First-principles data

Q: What does Boltzmann equation in r2SCAN give for rhombohedral Y₃InO₆ [R3̄, rhombohedral]?
A: The share of the lattice thermal conductivity that is tunnelling between modes at 300 K by the Boltzmann equation in r2SCAN is 4.37 %, the ratio of the best direction's lattice thermal conductivity to the worst's at 300 K by the Boltzmann equation in r2SCAN is 1.07, the lattice thermal conductivity in its worst direction at 300 K by the Boltzmann equation in r2SCAN is 11.77 W/(m K), the mean width of the phonons, as a share of their frequency, at 300 K by the Boltzmann equation in r2SCAN is 1.46 % and the mean lattice thermal conductivity in r2SCAN at 300 K is 12.3 W/(m K).

Task: estimate the Boltzmann equation in r2SCAN result for cubic ordered Mg₀.₇₅Cd₀.₂₅S [P4̄3m, cubic].
Answer: share of the lattice thermal conductivity that is tunnelling between modes at 300 K by the Boltzmann equation in r2SCAN 1.81 %, ratio of the best direction's lattice thermal conductivity to the worst's at 300 K by the Boltzmann equation in r2SCAN 1.00, lattice thermal conductivity in its worst direction at 300 K by the Boltzmann equation in r2SCAN 12.88 W/(m K), mean width of the phonons, as a share of their frequency, at 300 K by the Boltzmann equation in r2SCAN 0.93 % and mean lattice thermal conductivity in r2SCAN at 300 K 12.9 W/(m K)

Q: What does Boltzmann equation in r2SCAN give for stannite Cu₂BeSnS₄?
A: The share of the lattice thermal conductivity that is tunnelling between modes at 300 K by the Boltzmann equation in r2SCAN is 1.85 %, the ratio of the best direction's lattice thermal conductivity to the worst's at 300 K by the Boltzmann equation in r2SCAN is 1.07, the lattice thermal conductivity in its worst direction at 300 K by the Boltzmann equation in r2SCAN is 6.87 W/(m K), the mean width of the phonons, as a share of their frequency, at 300 K by the Boltzmann equation in r2SCAN is 2.26 % and the mean lattice thermal conductivity in r2SCAN at 300 K is 7.2 W/(m K).

Task: estimate the Boltzmann equation in r2SCAN result for PrInO3 [Pnma].
Answer: share of the lattice thermal conductivity that is tunnelling between modes at 300 K by the Boltzmann equation in r2SCAN 12.44 %, ratio of the best direction's lattice thermal conductivity to the worst's at 300 K by the Boltzmann equation in r2SCAN 1.10, lattice thermal conductivity in its worst direction at 300 K by the Boltzmann equation in r2SCAN 3.60 W/(m K), mean width of the phonons, as a share of their frequency, at 300 K by the Boltzmann equation in r2SCAN 3.37 % and mean lattice thermal conductivity in r2SCAN at 300 K 3.83 W/(m K)

Task: estimate the Boltzmann equation in r2SCAN result for tetragonal AgCuZnSiTe₄ [I4̄, tetragonal].
Answer: share of the lattice thermal conductivity that is tunnelling between modes at 300 K by the Boltzmann equation in r2SCAN 2.78 %, ratio of the best direction's lattice thermal conductivity to the worst's at 300 K by the Boltzmann equation in r2SCAN 1.22, lattice thermal conductivity in its worst direction at 300 K by the Boltzmann equation in r2SCAN 2.46 W/(m K), mean width of the phonons, as a share of their frequency, at 300 K by the Boltzmann equation in r2SCAN 1.92 % and mean lattice thermal conductivity in r2SCAN at 300 K 2.83 W/(m K)

Q: What does Boltzmann equation in r2SCAN give for monoclinic ordered Ga₀.₂₅Al₀.₇₅N [Cm, monoclinic]?
A: The share of the lattice thermal conductivity that is tunnelling between modes at 300 K by the Boltzmann equation in r2SCAN is 0.00 %, the ratio of the best direction's lattice thermal conductivity to the worst's at 300 K by the Boltzmann equation in r2SCAN is 1.41, the lattice thermal conductivity in its worst direction at 300 K by the Boltzmann equation in r2SCAN is 122.75 W/(m K), the mean width of the phonons, as a share of their frequency, at 300 K by the Boltzmann equation in r2SCAN is 0.30 % and the mean lattice thermal conductivity in r2SCAN at 300 K is 145.0 W/(m K).

Q: What does Boltzmann equation in r2SCAN give for β-calcium pentafluoroaluminate?
A: The share of the lattice thermal conductivity that is tunnelling between modes at 300 K by the Boltzmann equation in r2SCAN is 26.95 %, the ratio of the best direction's lattice thermal conductivity to the worst's at 300 K by the Boltzmann equation in r2SCAN is 1.72, the lattice thermal conductivity in its worst direction at 300 K by the Boltzmann equation in r2SCAN is 2.05 W/(m K), the mean width of the phonons, as a share of their frequency, at 300 K by the Boltzmann equation in r2SCAN is 3.96 % and the mean lattice thermal conductivity in r2SCAN at 300 K is 2.69 W/(m K).

Task: estimate the Boltzmann equation in r2SCAN result for monoclinic CuAlSi₂As₄ [Pc, monoclinic].
Answer: share of the lattice thermal conductivity that is tunnelling between modes at 300 K by the Boltzmann equation in r2SCAN 0.46 %, ratio of the best direction's lattice thermal conductivity to the worst's at 300 K by the Boltzmann equation in r2SCAN 1.11, lattice thermal conductivity in its worst direction at 300 K by the Boltzmann equation in r2SCAN 23.84 W/(m K), mean width of the phonons, as a share of their frequency, at 300 K by the Boltzmann equation in r2SCAN 0.52 % and mean lattice thermal conductivity in r2SCAN at 300 K 25.1 W/(m K)